r²SCAN predicts that Li2TiV2S6 (space group C2/m) has a net magnetic moment μ of 0.36 μB per atom.